DFT results

Calculations on CaGe<sub>3</sub> (I4/mmm, #139) with r2SCAN meta-GGA yield a shear modulus of 35 GPa and a Young's modulus of 86 GPa. With r2SCAN meta-GGA, we obtain for the (110) surface of Mg2ZnSeS2 (Cmc21) (ending in MgZnSeS over Mg2S2, from the bulk band edges) a surface electron affinity of 3.24 eV. Calculations on IrCoNb<sub>2</sub> (Pmn2<sub>1</sub>, #31) with PET-MAD-S 1.6 (machine-learned potential) (remark: doubtful: it relaxed to a cell whose proportions differ from the given one's by over 8%) yield a volume of 15.6 Å³ per atom. With r2SCAN meta-GGA, we obtain for Ni<sub>14</sub>CrGe (P4/mmm, #123) a volume of 10.8 Å³ per atom.